Calculated properties

According to PBEsol+DMFT, SrTiH4 [R-3m] (at 6 GPa) has a Sommerfeld coefficient γ of 6.768 mJ/(mol K²).
According to DFT (r2SCAN), AlPt3Mn [C2/c] has an energy above the convex hull of 71 meV/atom, a cohesion energy of 5.55 eV/atom, an electronic DOS g(E_F) of 0.33 per eV per atom, an unrenormalized Sommerfeld coefficient γ_0 of 3.85 mJ/(mol K²), a density ρ of 15.03 g/cc and a formation enthalpy with spin-orbit coupling of -0.744 eV/atom.
According to DFT (r2SCAN), Zn3PtRh2 [P-3m1] has an energy above the convex hull of 0.0 meV/atom, a cohesion energy of 4.03 eV/atom, an electronic DOS g(E_F) of 0.34 per eV per atom, an unrenormalized Sommerfeld coefficient γ_0 of 4.80 mJ/(mol K²), a density ρ of 12.23 g/cc and a formation enthalpy with spin-orbit coupling of -0.524 eV/atom.
According to PET-OMAD-S (machine-learned potential), Al3ScB8 [P6/mmm] has a mean linear thermal expansivity at room temperature of 9.757 ×10⁻⁶ K⁻¹, a macroscopic Grüneisen parameter at room temperature of 1.732, a constant-pressure heat capacity at room temperature of 192.2 J/(mol K) and a S_298.15 of 141.4 J/(mol K).